Computed values

HSE06 + spin-orbit coupling predicts that an AlGaN (25% Al)/InAlN (18.75% In) heterostructure, coherently strained to (0001)-oriented ZnO has a calculated first layer's gap of 3.45 eV.